Computed values

r2SCAN with spin–orbit coupling gives holes in RhSi [Pnma] (remark: The undoped crystal's own electrons and holes change the coefficient by 10 μV/K or more up to 10²¹ per cm³ at 300 K, up to 10²¹ at 600 K and up to 10²¹ at 900 K, and the second set's often at heavier doping and lower temperature too. Those values, of which some even have their sign reversed, hang on the overlap, and on giving electrons and holes the same relaxation time. HSE06 gives these bands no gap) a thermopower S with 1e+18 carriers/cm³ at 300 K of -16 μV/K, a thermopower S with 1e+19 carriers/cm³ at 300 K of -16 μV/K, a thermopower S with 1e+20 carriers/cm³ at 300 K of -17 μV/K and a thermopower S with 1e+21 carriers/cm³ at 300 K of -16 μV/K. HSE06 gives Na2H2S [No. 139] a computed band gap of 4.79 eV.